DFT results

Experiment gives S3Sn2 (Pnma) a surface electron affinity of 3.56 eV (single crystal, 300 K, XPS and IPES).
Task: estimate the DFT-HSE06 result for S3Sn2(001) surface (P21/m, monoclinic) (Sn termination above S, from the bulk band edges).
Answer: surface electron affinity χ 4.19 eV

Task: estimate the DFT-HSE06 result for a (100) film of BaSe4TiZn (around 12 Å in thickness, indices relative to the ordered structure's axes, outermost Se exchanged for S).
Answer: electron affinity χ 3.57 eV